First-principles data

DFT (r2SCAN) predicts that lutetium monosilicide (LuSi) (space group Cmcm, orthorhombic) (remark: metallic, and in good metals electrons carry most of the heat) has an electronic thermal conductivity by Wiedemann Franz at 300 K of 38 W/(m K), a bulk over shear modulus of 1.37, a longitudinal sound speed of 4.87 km/s, a transverse sound speed of 2.96 km/s, a mean sound speed of 3.27 km/s, a Debye temperature of 360 K and a minimum lattice thermal conductivity of 0.82 W/(m K). DFT (r2SCAN) predicts that L12 NbRu3 (space group Pm-3m) (remark: metallic, and in good metals electrons carry most of the heat) has an electronic thermal conductivity by Wiedemann Franz at 300 K of 56 W/(m K), a bulk over shear modulus of 2.15, a longitudinal sound speed of 6.42 km/s, a transverse sound speed of 3.44 km/s, a mean sound speed of 3.85 km/s, a Debye temperature of 469 K and a minimum lattice thermal conductivity of 1.2 W/(m K). DFT (r2SCAN) predicts that HoMgIn (space group P-62m, hexagonal) (remark: metallic, and in good metals electrons carry most of the heat) has an electronic thermal conductivity by Wiedemann Franz at 300 K of 22 W/(m K), a bulk over shear modulus of 1.32, a longitudinal sound speed of 4.22 km/s, a transverse sound speed of 2.59 km/s, a mean sound speed of 2.86 km/s, a Debye temperature of 292 K and a minimum lattice thermal conductivity of 0.61 W/(m K). r2SCAN+rVV10 predicts that NaBa2O (space group Cmme) (remark: metallic, and in good metals electrons carry most of the heat) has an electronic thermal conductivity by Wiedemann Franz at 300 K (r2SCAN) of 28 W/(m K), a bulk over shear modulus of 2.03, a longitudinal sound speed of 2.47 km/s, a transverse sound speed of 1.35 km/s, a mean sound speed of 1.50 km/s, a Debye temperature of 126 K and a minimum lattice thermal conductivity of 0.23 W/(m K). DFT (r2SCAN) gives FePt5 (space group Cmmm) (remark: metallic, and in good metals electrons carry most of the heat) an electronic thermal conductivity by Wiedemann Franz at 300 K (PBEsol) of 52 W/(m K), a bulk over shear modulus of 2.81, a longitudinal sound speed of 4.42 km/s, a transverse sound speed of 2.17 km/s, a mean sound speed of 2.44 km/s, a Debye temperature of 295 K and a minimum lattice thermal conductivity of 0.80 W/(m K). DFT (r2SCAN) predicts that Hf2SnSb3 (space group P-4m2, tetragonal) (remark: metallic, and in good metals electrons carry most of the heat) has an electronic thermal conductivity by Wiedemann Franz at 300 K of 20 W/(m K), a bulk over shear modulus of 2.07, a longitudinal sound speed of 3.97 km/s, a transverse sound speed of 2.15 km/s, a mean sound speed of 2.40 km/s, a Debye temperature of 249 K and a minimum lattice thermal conductivity of 0.56 W/(m K). DFT (r2SCAN) gives HfAgGa2 (space group P4/mmm, tetragonal) (remark: metallic, and in good metals electrons carry most of the heat) an electronic thermal conductivity by Wiedemann Franz at 300 K of 52 W/(m K), a bulk over shear modulus of 2.11, a longitudinal sound speed of 4.34 km/s, a transverse sound speed of 2.34 km/s, a mean sound speed of 2.61 km/s, a Debye temperature of 301 K and a minimum lattice thermal conductivity of 0.75 W/(m K). DFT (r2SCAN) gives C15 NaPt2 (space group Fd-3m, cubic) (remark: metallic, and in good metals electrons carry most of the heat) an electronic thermal conductivity by Wiedemann Franz at 300 K of 64 W/(m K), a bulk over shear modulus of 1.92, a longitudinal sound speed of 4.27 km/s, a transverse sound speed of 2.36 km/s, a mean sound speed of 2.63 km/s, a Debye temperature of 301 K and a minimum lattice thermal conductivity of 0.74 W/(m K). DFT (r2SCAN) gives TiNbC2 (space group R-3m, rhombohedral) (remark: metallic, and in good metals electrons carry most of the heat) an electronic thermal conductivity by Wiedemann Franz at 300 K of 38 W/(m K), a bulk over shear modulus of 1.36, a longitudinal sound speed of 9.43 km/s, a transverse sound speed of 5.74 km/s, a mean sound speed of 6.34 km/s, a Debye temperature of 856 K and a minimum lattice thermal conductivity of 2.4 W/(m K). DFT (r2SCAN) gives γ-Nb4N3 (space group I4/mmm, tetragonal) (remark: metallic, and in good metals electrons carry most of the heat) an electronic thermal conductivity by Wiedemann Franz at 300 K of 20 W/(m K), a bulk over shear modulus of 1.93, a longitudinal sound speed of 7.85 km/s, a transverse sound speed of 4.34 km/s, a mean sound speed of 4.84 km/s, a Debye temperature of 631 K and a minimum lattice thermal conductivity of 1.8 W/(m K). DFT (r2SCAN) predicts that BaIn5 (space group P6/mmm, hexagonal) (remark: metallic, and in good metals electrons carry most of the heat) has an electronic thermal conductivity by Wiedemann Franz at 300 K of 17 W/(m K), a bulk over shear modulus of 2.46, a longitudinal sound speed of 2.82 km/s, a transverse sound speed of 1.45 km/s, a mean sound speed of 1.62 km/s, a Debye temperature of 156 K and a minimum lattice thermal conductivity of 0.33 W/(m K). DFT (r2SCAN) gives MnNi6Zn (space group P4/mmm, tetragonal) (remark: metallic, and in good metals electrons carry most of the heat) an electronic thermal conductivity by Wiedemann Franz at 300 K (PBEsol) of 110 W/(m K), a bulk over shear modulus of 2.13, a longitudinal sound speed of 5.93 km/s, a transverse sound speed of 3.19 km/s, a mean sound speed of 3.56 km/s, a Debye temperature of 475 K and a minimum lattice thermal conductivity of 1.4 W/(m K). DFT (r2SCAN) predicts that HfNi4Au (space group F-43m) (remark: metallic, and in good metals electrons carry most of the heat) has an electronic thermal conductivity by Wiedemann Franz at 300 K of 59 W/(m K), a bulk over shear modulus of 2.14, a longitudinal sound speed of 5.09 km/s, a transverse sound speed of 2.73 km/s, a mean sound speed of 3.05 km/s, a Debye temperature of 388 K and a minimum lattice thermal conductivity of 1.1 W/(m K). DFT (r2SCAN) predicts that YNi4Si (space group Cmmm, orthorhombic) (remark: metallic, and in good metals electrons carry most of the heat) has an electronic thermal conductivity by Wiedemann Franz at 300 K of 49 W/(m K), a bulk over shear modulus of 2.15, a longitudinal sound speed of 6.12 km/s, a transverse sound speed of 3.28 km/s, a mean sound speed of 3.66 km/s, a Debye temperature of 460 K and a minimum lattice thermal conductivity of 1.3 W/(m K). DFT (r2SCAN) gives TiRh4Zn2Ga (space group P4/mmm, tetragonal) (remark: metallic, and in good metals electrons carry most of the heat) an electronic thermal conductivity by Wiedemann Franz at 300 K of 97 W/(m K), a bulk over shear modulus of 2.24, a longitudinal sound speed of 5.77 km/s, a transverse sound speed of 3.05 km/s, a mean sound speed of 3.41 km/s, a Debye temperature of 426 K and a minimum lattice thermal conductivity of 1.2 W/(m K). DFT (r2SCAN) predicts that Ti4TaC5 (space group I4/m) (remark: metallic, and in good metals electrons carry most of the heat) has an electronic thermal conductivity by Wiedemann Franz at 300 K of 53 W/(m K), a bulk over shear modulus of 1.32, a longitudinal sound speed of 8.99 km/s, a transverse sound speed of 5.52 km/s, a mean sound speed of 6.09 km/s, a Debye temperature of 832 K and a minimum lattice thermal conductivity of 2.3 W/(m K). DFT (r2SCAN) predicts that NbIr7 (space group Fm-3m, cubic) (remark: metallic, and in good metals electrons carry most of the heat) has an electronic thermal conductivity by Wiedemann Franz at 300 K of 64 W/(m K), a bulk over shear modulus of 1.57, a longitudinal sound speed of 5.64 km/s, a transverse sound speed of 3.31 km/s, a mean sound speed of 3.67 km/s, a Debye temperature of 448 K and a minimum lattice thermal conductivity of 1.1 W/(m K).